{"compound": "tantalum(111)/cubic hafnium oxide (111)", "method": "r2SCAN+rVV10", "d_min (film–substrate) [Å]": 1.98, "dipole potential step across the interface [eV]": -0.190}
{"compound": "aluminum phosphide (100)/hexagonal copper aluminum oxide (10-10), lattice match 2", "method": "r2SCAN+rVV10", "d_min (film–substrate) [Å]": 1.78}
{"compound": "Pbcn W2C(010) on P21/m ZrS3(001)", "method": "r2SCAN+rVV10", "d_min (film–substrate) [Å]": 2.25, "dipole potential step across the interface [eV]": -0.27}
{"compound": "titanium monosilicide (210)/zinc oxide (10-10)", "method": "r2SCAN+rVV10", "d_min (film–substrate) [Å]": 1.77, "dipole potential step across the interface [eV]": -0.0500}
{"compound": "tin(110)/TaRuSb(110)", "method": "r2SCAN+rVV10", "d_min (film–substrate) [Å]": 2.74, "dipole potential step across the interface [eV]": 0.471}
{"compound": "ZrW2(111)/GST(0001)", "method": "r2SCAN+rVV10", "d_min (film–substrate) [Å]": 2.70, "dipole potential step across the interface [eV]": 0.50}
{"compound": "CuAl(10-1)/AlGaN2(010) [wurtzite (10-10)]", "method": "r2SCAN+rVV10", "d_min (film–substrate) [Å]": 1.81, "dipole potential step across the interface [eV]": 0.0835}
{"compound": "Cmcm BaPd(010) on R-3m TlSbTe2(10-14)", "method": "r2SCAN+rVV10", "d_min (film–substrate) [Å]": 3.57, "dipole potential step across the interface [eV]": -1.88}
{"compound": "pentamolybdenum trisilicide (110)/aluminum phosphide (110)", "method": "r2SCAN+rVV10", "d_min (film–substrate) [Å]": 2.28, "dipole potential step across the interface [eV]": -0.0323}
{"compound": "molybdenum disilicide (101)/MgPSe3(0001)", "method": "r2SCAN+rVV10", "d_min (film–substrate) [Å]": 2.36, "dipole potential step across the interface [eV]": 0.47}
{"compound": "vanadium(110)/copper indium diselenide (110)", "method": "r2SCAN+rVV10", "d_min (film–substrate) [Å]": 2.46, "dipole potential step across the interface [eV]": 0.802}
{"compound": "ruthenium diboride (001)/barium hexafluorostannate (11-20)", "method": "r2SCAN+rVV10", "d_min (film–substrate) [Å]": 2.27, "dipole potential step across the interface [eV]": -0.03}
{"compound": "praseodymium hexaboride (111)/potassium manganese fluoride (111)", "method": "r2SCAN+rVV10", "d_min (film–substrate) [Å]": 2.21, "dipole potential step across the interface [eV]": -0.97}
{"compound": "Ti2AlN(0001)/magnesium antimonate (101)", "method": "r2SCAN+rVV10", "d_min (film–substrate) [Å]": 1.90, "dipole potential step across the interface [eV]": -0.23}
{"compound": "Pbam Y4C5(010) on P-3m1 CaMg2Bi2(0001)", "method": "r2SCAN+rVV10", "d_min (film–substrate) [Å]": 2.07}
{"compound": "silicon carbide (100) [F-43m]/SiC2N4(100)", "method": "r2SCAN+rVV10", "d_min (film–substrate) [Å]": 1.69}